Simulation summary

| Compound | Symmetry | Method | Remark | Result |
|---|---|---|---|---|
| Hf4RuCo | I422 | PET-OMat-S (machine-learned potential) | - | volume of the conventional unit cell 227.3 Å³; number of atoms in the cell 12 |
| LaBiGa2O6 | P-3m1 | PBEsol | - | unit cell volume 137.3 Å³; number of formula units Z 1; volume per atom 13.73 Å³ |
| SrLa2ZnO5 | Pbcm | r2SCAN | - | volume of the conventional unit cell 515.2 Å³; number of atoms in the cell 36 |
| HfGe2SiO8 | Cmmm | r2SCAN | - | unit cell volume 232.7 Å³; number of atoms in the cell 24 |
| Pb2GeTeSe2 | P3m1 | r2SCAN+rVV10 | - | volume of the unit cell 170.4 Å³; number of formula units Z 1 |
| Na2ReNCl4 | Imm2 | rev-vdW-DF2 | - | conventional cell volume (16 atoms) 387.5 Å³ |
| SrCa(O2)2 | I41/amd | HSE06 | - | unit cell volume 313.7 Å³; number of formula units Z 4 |
| CoTeO3 | Pnma | PBE0 | not the ground state | unit cell volume 242.1 Å³; number of atoms in the cell 20; volume per atom 12.11 Å³ |
| MgLa2GeO6 | P4/mmm | r2SCAN | - | unit cell volume 115.9 Å³; number of formula units Z 1 |
| YAl3Se6 | P21/c | r2SCAN+rVV10 | - | unit cell volume (40 atoms) 990.8 Å³ |
| Sc9Ni5Ge8 | Immm | PBE | - | cell volume V 754.2 Å³; number of atoms in the cell 44 |
| NbIr2 | C2/m | PBEsol | - | volume of the conventional unit cell 181.0 Å³; number of formula units Z 4 |
| Pb2HfTaO6 | P4/mmm | PBEsol | - | volume of the unit cell 135.5 Å³; number of atoms in the cell 10 |
| Cu4CdHgI8 | Amm2 | PET-OMat-S (machine-learned potential) | - | conventional cell volume 962.0 Å³; number of formula units Z 2 |
| CO2 | P3221 | PBEsol | - | conventional cell volume (9 atoms) 64.54 Å³ |
| NaBO2 | R-3c | r2SCAN0 | - | conventional cell volume (hexagonal axes, 72 atoms) 761.8 Å³; volume per atom 10.58 Å³ |